Within diffusion Monte Carlo on cohesion (with LDA's fixed nodes, against r²SCAN), SrCa(CO3)2 (space group Pmc21) is found to have a change in cohesive energy on going from DFT to diffusion QMC of -0.09 eV per atom.
Within diffusion Monte Carlo on cohesion (with LDA's fixed nodes, against r²SCAN), wurtzite-derived Mg<sub>2</sub>PN<sub>3</sub> is found to have a change in cohesive energy on going from DFT to diffusion QMC of -0.06 eV per atom.
Within diffusion Monte Carlo on cohesion (with LDA's fixed nodes, against r²SCAN+rVV10), Sb<sub>3</sub>O<sub>4</sub>F (space group P2/c, no. 13) is found to have a change in cohesive energy on going from DFT to diffusion QMC of -0.15 eV per atom.